DFT results

compound  space group  case  method  result
LaPdTl  P-62m, #189  (10-10) slab, LaPdTl-terminated, with Tl beneath and, on the other side, Tl-terminated, with Pd beneath  r2SCAN meta-GGA  mean surface energy γ 1.03 J/m^2; average of the principal surface stresses (mean of both faces, tension positive) 1.0 N/m
KCu4As2  R-3m, #166  (10-11) slab, terminated by half a plane of As, with Cu beneath  r2SCAN meta-GGA  mean surface energy γ 0.86 J/m^2; average of the principal surface stresses (mean of both faces, tension positive) 0.4 N/m
Fe2NiPd  P4/mmm, #123  (001) slab, NiPd-terminated, with 2 Fe beneath and, on the other side, terminated by 2 Fe, with NiPd beneath  r2SCAN meta-GGA  mean surface energy γ 2.24 J/m^2; average of the principal surface stresses (mean of both faces, tension positive) 2.0 N/m
TiPtGa  P6_3/mmc, #194  (0001) slab, PtGa-terminated, with Ti beneath and, on the other side, Ti-terminated, with PtGa beneath  r2SCAN meta-GGA  mean surface energy γ 1.47 J/m^2; average of the principal surface stresses (mean of both faces, tension positive) 1.6 N/m
ScNbCo2Bi2  Pmn21  (001) surface, ending in Co over NbBi and, on the other side, ending in Co over ScBi  r2SCAN meta-GGA  mean surface energy γ 1.69 J/m^2; average of the principal surface stresses (mean of both faces, tension positive) 0.7 N/m
LaY7O12  I212121  (011) surface, ending in O over YO and, on the other side, ending in Y over O  r2SCAN meta-GGA  mean surface energy γ 1.28 J/m^2; energy of occupied surface states above the valence band maximum 0.21 eV; onset of empty surface states below the bulk CB edge 0.65 eV; average of the principal surface stresses (mean of both faces, tension positive) 0.3 N/m
Ir2Al5  P6_3/mmc, #194  (10-11) slab, Al-terminated, with Al and 2 Ir beneath and, on the other side, Al-terminated, with 2 Ir beneath  r2SCAN meta-GGA  mean surface energy γ 1.85 J/m^2; average of the principal surface stresses (mean of both faces, tension positive) 1.8 N/m
Fe6Ge2B  P-62m  (11-20) surface, ending in Fe over 2 Fe, Fe and Ge2B and, on the other side, ending in 2 Fe over Ge2B  r2SCAN meta-GGA  mean surface energy γ 1.82 J/m^2; average of the principal surface stresses (mean of both faces, tension positive) 0.4 N/m
gamma′-TaCo3  -  (100) slab, TaCo-terminated, with 2 Co beneath and, on the other side, terminated by 2 Co, with TaCo beneath  r2SCAN meta-GGA  mean surface energy γ 2.73 J/m^2; average of the principal surface stresses (mean of both faces, tension positive) 2.1 N/m
BaSrCu2O4  Amm2  (001) surface, ending in O over Sr and, on the other side, ending in O over Ba  r2SCAN meta-GGA  mean surface energy γ 0.59 J/m^2; average of the principal surface stresses (mean of both faces, tension positive) 1.8 N/m
Y5Pd2In4  Pbam, #55  (010) slab, In-terminated, with Y beneath and, on the other side, Y-terminated, with In and Y beneath  r2SCAN meta-GGA  mean surface energy γ 1.23 J/m^2; average of the principal surface stresses (mean of both faces, tension positive) 0.9 N/m
CdZnO2  Pna21  (110) surface, ending in CdO over CdO and, on the other side, ending in Cd over O  r2SCAN meta-GGA  mean surface energy γ 1.03 J/m^2; average of the principal surface stresses (mean of both faces, tension positive) -0.4 N/m
Ba2InIrO6  C2/m  (001) surface, ending in half a plane of In over BaO and, on the other side, ending in half a plane of In over O  r2SCAN meta-GGA  mean surface energy γ 0.96 J/m^2; average of the principal surface stresses (mean of both faces, tension positive) 1.3 N/m
Y3Pd5  Cmcm  (001) surface, ending in Pd over 2 Y and, on the other side, ending in YPd3 over Pd  r2SCAN meta-GGA  mean surface energy γ 1.25 J/m^2; average of the principal surface stresses (mean of both faces, tension positive) 1.5 N/m
Ba6Ru3O14  P3, #143  (10-10) slab, O-terminated, with O and BaO beneath and, on the other side, O-terminated, with O and Ba beneath  r2SCAN meta-GGA  mean surface energy γ 0.42 J/m^2; average of the principal surface stresses (mean of both faces, tension positive) 0.0 N/m
Zr6In2N  Fm-3m, #225  (100) slab, Zr2In2-terminated, with Zr4N beneath and, on the other side, Zr4N-terminated, with Zr2In2 beneath  r2SCAN meta-GGA  mean surface energy γ 1.56 J/m^2; average of the principal surface stresses (mean of both faces, tension positive) 2.3 N/m
TiTaGaC  P63mc  (0001) surface, ending in Ga over Ta and, on the other side, ending in Ti over C  r2SCAN meta-GGA  mean surface energy γ 2.49 J/m^2; average of the principal surface stresses (mean of both faces, tension positive) 1.8 N/m
FeCo3  P4/mmm, #123  (001) slab, Fe-terminated, with Co beneath and, on the other side, Co-terminated, with Co and Co beneath  r2SCAN meta-GGA  mean surface energy γ 2.54 J/m^2; average of the principal surface stresses (mean of both faces, tension positive) 1.8 N/m
NbW4Mo3  Pmmm  (001) surface, ending in NbW over WMo and, on the other side, ending in WMo over WMo and WMo  r2SCAN meta-GGA  mean surface energy γ 3.14 J/m^2; average of the principal surface stresses (mean of both faces, tension positive) 3.9 N/m
manganese(IV) selenite  P2_1/c, #14  (001) slab, O-terminated, with Mn beneath and, on the other side, O-terminated, with Se beneath  r2SCAN+U  mean surface energy γ 0.84 J/m^2; energy of occupied surface states above the valence band maximum 0.97 eV; average of the principal surface stresses (mean of both faces, tension positive) 0.3 N/m
tetragonal perovskite strontium tin oxide  -  (110) slab, Sr2O2-terminated, with O beneath and, on the other side, O-terminated, with Sn2O2 beneath  r2SCAN meta-GGA  mean surface energy γ 1.31 J/m^2; energy of occupied surface states above the valence band maximum 0.33 eV; onset of empty surface states below the bulk CB edge 1.14 eV; average of the principal surface stresses (mean of both faces, tension positive) 1.9 N/m
NiAs-type titanium monoarsenide  -  (10-11) slab, As-terminated, with Ti beneath and, on the other side, Ti-terminated, with As beneath  r2SCAN meta-GGA  mean surface energy γ 1.65 J/m^2; average of the principal surface stresses (mean of both faces, tension positive) 0.4 N/m
Ba4Bi3  I-43d, #220  (211) slab, Ba-terminated, with Ba and Bi beneath and, on the other side, Ba-terminated, with Bi beneath  r2SCAN+rVV10  mean surface energy γ 0.60 J/m^2; average of the principal surface stresses (mean of both faces, tension positive) 0.2 N/m
Hf6InN  R-3, #148  (10-11) slab, Hf-terminated, with Hf and Hf beneath and, on the other side, In-terminated, with Hf beneath  r2SCAN meta-GGA  mean surface energy γ 1.96 J/m^2; average of the principal surface stresses (mean of both faces, tension positive) 1.5 N/m
Mn4Co5Ga  P4/mmm, #123  (100) slab, Mn4Ga-terminated, with 5 Co beneath and, on the other side, terminated by 5 Co, with Mn4Ga beneath  r2SCAN meta-GGA  mean surface energy γ 2.19 J/m^2; average of the principal surface stresses (mean of both faces, tension positive) 1.2 N/m
AgInSeS  I2_12_12_1, #24  (101) slab, Se-terminated, with In beneath and, on the other side, Ag-terminated, with S beneath  r2SCAN+rVV10  mean surface energy γ 0.50 J/m^2; average of the principal surface stresses (mean of both faces, tension positive) 0.1 N/m
Hf6N5  C2/m  (001) surface, ending in 2 N over 3 Hf and, on the other side, ending in 3 Hf over 3 N  r2SCAN meta-GGA  mean surface energy γ 2.50 J/m^2; average of the principal surface stresses (mean of both faces, tension positive) 0.0 N/m
TiMnFeGe  F-43m, #216  (100) slab, TiGe-terminated, with MnFe beneath and, on the other side, MnFe-terminated, with TiGe beneath  r2SCAN meta-GGA  mean surface energy γ 1.65 J/m^2; average of the principal surface stresses (mean of both faces, tension positive) 2.8 N/m
MgCu4In  F-43m, #216  (110) slab, MgCu2In-terminated, with 2 Cu beneath and, on the other side, terminated by 2 Cu, with MgCu2In beneath  r2SCAN meta-GGA  mean surface energy γ 1.39 J/m^2; average of the principal surface stresses (mean of both faces, tension positive) 0.7 N/m
Ta3Mo3N4  P4mm, #99  (101) slab, TaMo-terminated, with 2 N beneath and, on the other side, terminated by 2 Ta, with 2 N beneath  r2SCAN meta-GGA  mean surface energy γ 3.24 J/m^2; average of the principal surface stresses (mean of both faces, tension positive) 2.4 N/m
Sc5Ir4Si10  P4/mbm, #127  (110) slab, terminated by 2 Sc, with 2 Si beneath and, on the other side, terminated by 2 Si, with ScSi4 beneath  r2SCAN meta-GGA  mean surface energy γ 1.56 J/m^2; average of the principal surface stresses (mean of both faces, tension positive) 2.8 N/m
TaNi4Pd  F-43m, #216  (100) slab, Pd-terminated, with 2 Ni beneath and, on the other side, terminated by 2 Ni, with Ta beneath  r2SCAN meta-GGA  mean surface energy γ 2.65 J/m^2; average of the principal surface stresses (mean of both faces, tension positive) 2.6 N/m